First-principles data

Cs5PaS5 in C2 by r2SCAN+rVV10 -> hole effective mass at 2° from the c axis 1.5 mₑ, hole effective mass at 2° from the normal to the bc plane 20 mₑ